Simulation summary

MS2 predicts that chalcopyrite ZnGeP2 in I-42d has a c33 of 139 GPa, a c44 of 71.2 GPa and a c66 of 70.6 GPa.